According to DFT (r2SCAN), CuGeSiP3 (Cm) has a real part ε_1 of the complex permittivity for 633 nm light of 20 and an optical dielectric constant (imaginary part, 633 nm) of 4.1.